Compound  Theory  Remark  Valence band offset [eV]  Conduction band offset [eV]
Ga₂In₂PAs₃ strained by +0% and capped with Al₄PAs₃, cation layer first  Ours   (PBE)  positive if it keeps its carrier in the second material  0.383  0.582